NiPd6Al (Cmmm) by r²SCAN -> mean Bader charge (Ni) 0.41 e, mean Bader charge (Pd) -0.39 e, mean Bader charge (Al) 1.93 e